First-principles data

MnB2O4 (P2_1, no. 4) / r2SCAN+U / unit cell volume (28 atoms) 235.5 Å³
C3H12GaN (R3m, no. 160) / r2SCAN+D3(BJ) / unit cell volume (hexagonal axes, Z = 3) 468.9 Å³
B2 CoAl / DFT-PBEsol / unit cell volume 22.50 Å³ / number of formula units Z 1 / volume per atom 11.25 Å³
aluminum arsenide AlAs / PET-OMat-S (machine-learned potential) / unit cell volume (8 atoms) 188.4 Å³ / volume per atom 23.56 Å³
intermetallic NbCoCu4 (F-43m, no. 216) / DFT (LDA) / unit cell volume 282.9 Å³ / number of formula units Z 4 / volume per atom 11.79 Å³
intermetallic Y5Sn3 (P6_3/mcm, no. 193) / DFT-PBE / unit cell volume (16 atoms) 459.0 Å³
iron vanadium oxide Fe3V2O8 (C2/m, no. 12) / DFT-r2SCAN / unit cell volume (26 atoms) 282.6 Å³
intermetallic Ta4Mo (I4/m, no. 87) / DFT-PBEsol / unit cell volume 171.5 Å³ / number of formula units Z 2
ordered Ga0.5Al0.5Sb (P-4m2, no. 115) / PET-MAD-S 1.6 (machine-learned potential) / unit cell volume 117.0 Å³ / number of atoms in the cell 4
intermetallic GdAl2 (Fd-3m, no. 227) / DFT-PBE / unit cell volume (Z = 8) 495.8 Å³
intermetallic Y4FeNi3 (I4/mmm, no. 139) / SevenNet-l3i5 (machine-learned potential) / unit cell volume 621.8 Å³ / number of formula units Z 4 / volume per atom 19.43 Å³
intermetallic Rh5Ag (Cmmm, no. 65) / DFT-HSE06 / unit cell volume 169.3 Å³ / number of formula units Z 2
Sn (Imma, no. 74) / RPBE / unit cell volume (4 atoms) 118.7 Å³
ZnBe2Se3 (Cc) / DFT-r2SCAN / unit cell volume 454.1 Å³ / number of formula units Z 4 / volume per atom 18.92 Å³
Cu21Si2Ge (Immm) / r2SCAN+rVV10 / unit cell volume (Z = 2) 551.6 Å³
Pt3CoAl4 (R3) / DFT-r2SCAN / unit cell volume (hexagonal axes) 334.1 Å³ / number of atoms in the cell 24
3C-SiC (F-43m) / r2SCANh / unit cell volume (Z = 4) 82.24 Å³ / volume per atom 10.28 Å³
Tl2CaCuCl6 (P4/mmm) / r2SCAN+rVV10 / unit cell volume (10 atoms) 261.3 Å³
Ti2Ni2Au (P4/mbm) / SevenNet-l3i5 (machine-learned potential) / unit cell volume (Z = 2) 143.8 Å³
intermetallic RhPtNiAl3 (P3m1, no. 156) / DFT-r2SCAN / unit cell volume 79.28 Å³ / number of formula units Z 1 / volume per atom 13.21 Å³
strontium bismuth tantalum oxide Sr2BiTaO6 (Pmm2, no. 25) / vdW-DF2 / unit cell volume (10 atoms) 180.7 Å³ / volume per atom 18.07 Å³
CdSnP2 chalcopyrite / DFT-HSE06 / unit cell volume 407.9 Å³ / number of atoms in the cell 16
RhPO4 (Imma) / DFT-r2SCAN / unit cell volume 879.8 Å³ / number of formula units Z 12
magnesium iron iodide Mg2FeI6 (C2/m, no. 12) / r2SCAN+U+rVV10 / unit cell volume 605.7 Å³ / number of atoms in the cell 18 / volume per atom 33.65 Å³